Calculated properties

DFT (PBEsol) gives Pt2HfMg [No. 225] a wavenumber of the lowest-lying optical phonon at the Brillouin zone centre (negative if imaginary) of 75.08 cm-1, a mean linear expansion coefficient α at room temperature of 9.940 ppm/°C, an overall Grueneisen parameter (T = 300 K) of 2.156, an isobaric heat capacity at room temperature of 98.40 J/(mol K) and an entropy (298.15 K) of 166.44 J/(mol K).

r2SCAN meta-GGA gives AgCu2Ga [P-6m2] a wavenumber of the lowest-lying optical phonon at the Brillouin zone centre (negative if imaginary) of 61.88 cm-1, a mean linear expansion coefficient α at room temperature of 19.78 ppm/°C, an in-plane (⊥ c) coefficient of linear thermal expansion at room temperature of 19.95 ppm/°C, a linear expansion coefficient α_∥c at room temperature of 19.43 ppm/°C, an overall Grueneisen parameter (T = 300 K) of 2.500 and an isobaric heat capacity at room temperature of 101.12 J/(mol K).

r2SCAN meta-GGA predicts that Zr2C (dizirconium carbide) [No. 166] has a wavenumber of the lowest-lying optical phonon at the Brillouin zone centre (negative if imaginary) of 185.2 cm-1, a mean linear expansion coefficient α at room temperature of 4.811 ppm/°C, an overall Grueneisen parameter (T = 300 K) of 0.880, an isobaric heat capacity at room temperature of 63.06 J/(mol K) and an entropy (298.15 K) of 69.54 J/(mol K).

r2SCAN meta-GGA predicts that AuPtScMg [No. 216] has a wavenumber of the lowest-lying optical phonon at the Brillouin zone centre (negative if imaginary) of 67.74 cm-1, a mean linear expansion coefficient α at room temperature of 14.28 ppm/°C, an overall Grueneisen parameter (T = 300 K) of 2.315, an isobaric heat capacity at room temperature of 98.72 J/(mol K) and an entropy (298.15 K) of 160.32 J/(mol K).

r2SCAN meta-GGA gives cinnabar-type mercuric telluride (HgTe) a wavenumber of the lowest-lying optical phonon at the Brillouin zone centre (negative if imaginary) of 19.68 cm-1, a mean linear expansion coefficient α at room temperature of 29.34 ppm/°C, an in-plane (⊥ c) coefficient of linear thermal expansion at room temperature of 30.19 ppm/°C, a linear expansion coefficient α_∥c at room temperature of 27.65 ppm/°C, an overall Grueneisen parameter (T = 300 K) of 0.923 and an isobaric heat capacity at room temperature of 50.24 J/(mol K). Experimentally, HgTe (F-43m) has a linear thermal expansion coefficient of 4.8 10⁻⁶/K (300 K), a linear thermal expansion coefficient of 4 10⁻⁶/K, a Grüneisen parameter of -1.2 (limit T to 0 K, from thermal data) and a heat capacity of 53.8 J/(mol K) (300 K). Experimentally, HgTe (zincblende, F-43m) has a linear thermal expansion coefficient of 4 10⁻⁶/K (300 K).

r2SCAN meta-GGA predicts that Pt2RhTa [No. 123] has a wavenumber of the lowest-lying optical phonon at the Brillouin zone centre (negative if imaginary) of 88.81 cm-1, a mean linear expansion coefficient α at room temperature of 8.406 ppm/°C, an overall Grueneisen parameter (T = 300 K) of 2.756, an isobaric heat capacity at room temperature of 99.16 J/(mol K) and an entropy (298.15 K) of 152.60 J/(mol K).

DFT (PBEsol) gives SnSrBa [No. 216] a wavenumber of the lowest-lying optical phonon at the Brillouin zone centre (negative if imaginary) of 93.55 cm-1, a mean linear expansion coefficient α at room temperature of 14.26 ppm/°C, an overall Grueneisen parameter (T = 300 K) of 1.129, an isobaric heat capacity at room temperature of 74.94 J/(mol K) and an entropy (298.15 K) of 151.98 J/(mol K).

PET-OMAD-S (machine-learned potential) gives Zr2RuRh [Fm-3m] a wavenumber of the lowest-lying optical phonon at the Brillouin zone centre (negative if imaginary) of 139.1 cm-1, a mean linear expansion coefficient α at room temperature of 9.026 ppm/°C, an overall Grueneisen parameter (T = 300 K) of 2.040, an isobaric heat capacity at room temperature of 97.08 J/(mol K) and an entropy (298.15 K) of 143.68 J/(mol K).

r2SCAN meta-GGA predicts that ordered GaP0.5As0.25Sb0.25 [No. 82] has a wavenumber of the lowest-lying optical phonon at the Brillouin zone centre (negative if imaginary) of 82.53 cm-1, a mean linear expansion coefficient α at room temperature of 5.580 ppm/°C, an overall Grueneisen parameter (T = 300 K) of 0.761, an isobaric heat capacity at room temperature of 45.52 J/(mol K) and an entropy (298.15 K) of 60.22 J/(mol K).

r2SCAN meta-GGA gives ordered Ge0.4Sn0.6 [No. 74] a wavenumber of the lowest-lying optical phonon at the Brillouin zone centre (negative if imaginary) of 35.35 cm-1, a mean linear expansion coefficient α at room temperature of 5.482 ppm/°C, an overall Grueneisen parameter (T = 300 K) of 0.639, an isobaric heat capacity at room temperature of 23.91 J/(mol K) and an entropy (298.15 K) of 39.55 J/(mol K).

DFT (PBEsol) gives ordered In0.5Al0.5S [No. 9] a wavenumber of the lowest-lying optical phonon at the Brillouin zone centre (negative if imaginary) of 16.67 cm-1, an orientationally averaged electronic relative permittivity ε_r,∞ of 8.888, a mean linear expansion coefficient α at room temperature of 14.88 ppm/°C, an overall Grueneisen parameter (T = 300 K) of 0.976, an isobaric heat capacity at room temperature of 45.16 J/(mol K) and an entropy (298.15 K) of 69.72 J/(mol K).

DFT (PBEsol) predicts that scheelite-type zirconium germanate (ZrGeO4) (under 5 GPa pressure) has a wavenumber of the lowest-lying optical phonon at the Brillouin zone centre (negative if imaginary) of 161.8 cm-1, a mean linear expansion coefficient α at room temperature of 3.736 ppm/°C, an overall Grueneisen parameter (T = 300 K) of 0.942, an isobaric heat capacity at room temperature of 107.22 J/(mol K) and an entropy (298.15 K) of 94.26 J/(mol K).

PET-OMAD-S (machine-learned potential) predicts that InAu2Pd [No. 123] has a wavenumber of the lowest-lying optical phonon at the Brillouin zone centre (negative if imaginary) of 73.65 cm-1, a mean linear expansion coefficient α at room temperature of 15.88 ppm/°C, an overall Grueneisen parameter (T = 300 K) of 2.899, an isobaric heat capacity at room temperature of 101.76 J/(mol K) and an entropy (298.15 K) of 183.80 J/(mol K).

r2SCAN meta-GGA predicts that AlIrTiMg [No. 216] has a wavenumber of the lowest-lying optical phonon at the Brillouin zone centre (negative if imaginary) of 175.2 cm-1, a mean linear expansion coefficient α at room temperature of 8.974 ppm/°C, an overall Grueneisen parameter (T = 300 K) of 1.794, an isobaric heat capacity at room temperature of 89.20 J/(mol K) and an entropy (298.15 K) of 102.28 J/(mol K).

r2SCAN meta-GGA predicts that SnCoNb half-Heusler has a wavenumber of the lowest-lying optical phonon at the Brillouin zone centre (negative if imaginary) of 210.5 cm-1, a mean linear expansion coefficient α at room temperature of 6.961 ppm/°C, an overall Grueneisen parameter (T = 300 K) of 1.609, an isobaric heat capacity at room temperature of 69.81 J/(mol K) and an entropy (298.15 K) of 87.00 J/(mol K).

PET-OMAD-S (machine-learned potential) gives ordered Ge0.75Si0.25 [No. 160] a wavenumber of the lowest-lying optical phonon at the Brillouin zone centre (negative if imaginary) of 63.37 cm-1, a mean linear expansion coefficient α at room temperature of 5.127 ppm/°C, an in-plane (⊥ c) coefficient of linear thermal expansion at room temperature of 2.536 ppm/°C, a linear expansion coefficient α_∥c at room temperature of 10.31 ppm/°C, an overall Grueneisen parameter (T = 300 K) of 0.634 and an isobaric heat capacity at room temperature of 22.51 J/(mol K).

PET-OMAD-S (machine-learned potential) predicts that Ga2SrP2 [No. 194] has a wavenumber of the lowest-lying optical phonon at the Brillouin zone centre (negative if imaginary) of 50.46 cm-1, a mean linear expansion coefficient α at room temperature of 14.25 ppm/°C, an in-plane (⊥ c) coefficient of linear thermal expansion at room temperature of 9.309 ppm/°C, a linear expansion coefficient α_∥c at room temperature of 24.14 ppm/°C, an overall Grueneisen parameter (T = 300 K) of 1.474 and an isobaric heat capacity at room temperature of 117.05 J/(mol K).

DFT (PBEsol) gives La3AlO [Pm-3m] a wavenumber of the lowest-lying optical phonon at the Brillouin zone centre (negative if imaginary) of 91.17 cm-1, a mean linear expansion coefficient α at room temperature of 9.504 ppm/°C, an overall Grueneisen parameter (T = 300 K) of 1.311, an isobaric heat capacity at room temperature of 119.90 J/(mol K) and an entropy (298.15 K) of 185.65 J/(mol K).

DFT (PBEsol) predicts that ordered Zr0.25Ti0.25Hf0.5O2 [No. 71] has a wavenumber of the lowest-lying optical phonon at the Brillouin zone centre (negative if imaginary) of 55.46 cm-1, a mean linear expansion coefficient α at room temperature of 4.255 ppm/°C, an overall Grueneisen parameter (T = 300 K) of 1.040, an isobaric heat capacity at room temperature of 57.84 J/(mol K) and an entropy (298.15 K) of 58.62 J/(mol K).

PET-OMAD-S (machine-learned potential) predicts that AlAgMg2S4 [No. 121] has a wavenumber of the lowest-lying optical phonon at the Brillouin zone centre (negative if imaginary) of 66.84 cm-1, a mean linear expansion coefficient α at room temperature of 4.931 ppm/°C, an overall Grueneisen parameter (T = 300 K) of 0.547, an isobaric heat capacity at room temperature of 176.08 J/(mol K) and an entropy (298.15 K) of 229.60 J/(mol K).

PET-OMAD-S (machine-learned potential) gives ordered Sn0.25Ge0.25Si0.5O2 [No. 12] a wavenumber of the lowest-lying optical phonon at the Brillouin zone centre (negative if imaginary) of 149.2 cm-1, a mean linear expansion coefficient α at room temperature of 4.754 ppm/°C, an overall Grueneisen parameter (T = 300 K) of 1.168, an isobaric heat capacity at room temperature of 49.62 J/(mol K) and an entropy (298.15 K) of 37.68 J/(mol K).

DFT (PBEsol) predicts that ordered Mg0.25Cd0.75S [No. 215] has a wavenumber of the lowest-lying optical phonon at the Brillouin zone centre (negative if imaginary) of 48.21 cm-1, a mean linear expansion coefficient α at room temperature of 3.793 ppm/°C, an overall Grueneisen parameter (T = 300 K) of 0.440, an isobaric heat capacity at room temperature of 45.76 J/(mol K) and an entropy (298.15 K) of 67.36 J/(mol K).

DFT (PBEsol) gives CuScOTe [No. 129] a wavenumber of the lowest-lying optical phonon at the Brillouin zone centre (negative if imaginary) of 61.64 cm-1, a mean linear expansion coefficient α at room temperature of 15.02 ppm/°C, an in-plane (⊥ c) coefficient of linear thermal expansion at room temperature of 17.44 ppm/°C, a linear expansion coefficient α_∥c at room temperature of 10.19 ppm/°C, an overall Grueneisen parameter (T = 300 K) of 1.802 and an isobaric heat capacity at room temperature of 91.20 J/(mol K).

r2SCAN meta-GGA predicts that PtCu3 [No. 221] has a wavenumber of the lowest-lying optical phonon at the Brillouin zone centre (negative if imaginary) of 141.5 cm-1, a mean linear expansion coefficient α at room temperature of 12.06 ppm/°C, an overall Grueneisen parameter (T = 300 K) of 2.159, an isobaric heat capacity at room temperature of 98.04 J/(mol K) and an entropy (298.15 K) of 137.60 J/(mol K).